Simulation summary

K2PbMnCl6 (C2/m)
functional: r2SCAN with spin–orbit coupling
MCA constant: 0.015 MJ/m³
magnetic anisotropy ΔE: 0.027 meV per magnetic atom

Cs3IrCl7 (P4/mbm)
functional: r2SCAN+rVV10
⟨q_Bader⟩(Cs): 0.88 e
⟨q_Bader⟩(Ir): 1.27 e
⟨q_Bader⟩(Cl): -0.56 e

ordered Zr0.5Ti0.5O2 (P2/c), O-site N (N_O), site 4g at 0.26 0.44 0.99
functional: HSE06
remark: further charges may be stable
(3+/−) defect level above the top of the valence band: 1.99 eV
(3+/−) defect level below the bottom of the conduction band: 2.75 eV

InGaP2(001)/NbPd3 interface
functional: r2SCAN with HSE06 band edges
remark: this method failed its lab check
Ec − EF at the interface: 0.77 eV
EF − Ev at the interface: 0.96 eV

Zr2Ni2Ag (101) surface (P4/mbm), 8.9 Å film
functional: PBEsol
surface energy: 2.08 J/m^2

Cu2IrO5 (C2/c)
functional: r2SCAN
atomic volume: 10.3 Å3/atom

Ca6Zn5Al (Cmmm)
functional: r2SCAN
hyperbolic bandwidth: 0.00 eV
mean interband ε″ (800–2500 nm): 18

BaSr2CaO4 (Cmmm), -1.6% biaxial strain in the (001) plane
functional: PBEsol
atomic volume: 16.5 Å3/atom

W2MoSe6 (P-6m2), Se-site N (N_Se), site 2h at 1/3 2/3 0.41, in the growth that favours it most
functional: r2SCAN+rVV10 with HSE06 band edges
remark: further charges may be stable
formation energy in the 0 charge state with the Fermi level at the valence band maximum: 1.40 eV

h-BN, B–Mg defect pair (B_N–Mg_B)
functional: r2SCAN
E_bind for B_N^× + Mg_B^• → (B_N-Mg_B)^• (positive if bound): 4.85 eV
E_bind for B_N^× + Mg_B^× → (B_N-Mg_B)^× (positive if bound): 3.32 eV
E_bind for B_N^× + Mg_B′ → (B_N-Mg_B)′ (positive if bound): 2.40 eV

Sc3C2 (P-3m1), at 15 GPa
functional: MS1
N(E) within ~0.2 eV of EF: 0.242 states/eV per atom

CaNiBN (P4/nmm)
functional: r2SCAN
partial DOS of Ca 3d states at EF per eV and Ca atom: 0.063
partial DOS of Ni 3d states at EF per eV and Ni atom: 0.10
partial DOS of B 2p states at EF per eV and B atom: 0.10
partial DOS of N 2p states at EF per eV and N atom: 0.085